Calculated properties

r2SCAN predicts that YTh2H6 (Cmmm) has a volume of the unit cell of 469.1 Å³ and a number of formula units Z of 4.

B1WC predicts that Li6TeO6 (R-3) has a volume of the unit cell (hexagonal axes) of 369.1 Å³, a number of atoms in the cell of 39 and a volume per atom of 9.463 Å³.

MACE-MPA-0 (machine-learned potential) gives Fe4HfSi3 (P4/mmm) a volume of the unit cell of 92.06 Å³ and a number of atoms in the cell of 8.

PET-OMAD-S (machine-learned potential) gives Mg6S2Se3Te (C2) a volume of the unit cell of 621.6 Å³ and a number of atoms in the cell of 24.

MACE-MPA-0 (machine-learned potential) gives CoHf5Os4 (P4/mmm) a volume of the unit cell (10 atoms) of 169.4 Å³.

r2SCAN gives SiGe (P63mc) a volume of the unit cell of 255.6 Å³ and a number of formula units Z of 6.

HSE12 gives Sc3MoRu4 (P4/mmm) a volume of the unit cell (8 atoms) of 125.9 Å³.

PBEsol predicts that Al2HfO6Sr (P4/mmm) has a volume of the unit cell of 99.30 Å³ and a number of atoms in the cell of 10.

MACE-MPA-0 (machine-learned potential) gives Ga2Zr (Cmcm) a volume of the unit cell (12 atoms) of 219.1 Å³.

r2SCAN+rVV10 gives BrH6N2Na (C2/c) a volume of the unit cell (Z = 4) of 477.2 Å³ and a volume per atom of 11.93 Å³.

SCAN+rVV10 gives Pt3SiSn2Ti3 (P3m1) a volume of the unit cell of 164.8 Å³, a number of atoms in the cell of 9 and a volume per atom of 18.32 Å³.

PET-OMAD-S+D3(BJ) (machine-learned potential) predicts that Cd2ZnSe3 (I-4m2) has a volume of the unit cell (Z = 2) of 303.3 Å³ and a volume per atom of 25.28 Å³.

r2SCAN+rVV10 gives CCl4Gd3 (P3m1) a volume of the unit cell of 189.5 Å³ and a number of atoms in the cell of 8.

r2SCAN+SOC gives In2Ti2ZnZr (I4/mmm) a volume of the unit cell (24 atoms) of 449.1 Å³.

r2SCAN predicts that GeSc3Se2 (Immm) has a volume of the unit cell (12 atoms) of 247.9 Å³.

r2SCAN+D4 predicts that AsTeCl (P-3m1) has a volume of the unit cell of 166.9 Å³ and a number of formula units Z of 2.